First-principles data

Q: What does r2SCAN+rVV10 give for NaBiW2O8 in I-4?
A: The magnetic moment per formula unit is 0.00 μB.

Task: estimate the optB86b-vdW result for F6 N1 O1 P1 in R3.
Answer: magnetic moment per formula unit 0.00 μB

Task: estimate the r2SCAN+rVV10 result for orthorhombic antiperovskite Sr3SiO.
Answer: magnetic moment per formula unit 0.00 μB

Q: What does r2SCAN give for RhAuZn2 in I4/mmm?
A: The magnetic moment per formula unit is 0.00 μB.

Q: What does r2SCAN give for Ce3 In1 Na4 S8 in R-3m?
A: The magnetic moment per formula unit is 1.0 μB.

Task: estimate the PBEsol result for Co5 Fe1 Ge2 in I4/mmm (remark: another spin order may be lower).
Answer: magnetic moment per formula unit 8.53 μB

Q: What does PBEsol give for Tb2MgNi6Al8Si in Cmmm (remark: 4f moments left out)?
A: The magnetic moment per formula unit is 0.00 μB.

Task: estimate the HSE06+D3 result for pyrite-type OsSe2.
Answer: magnetic moment per formula unit 0.00 μB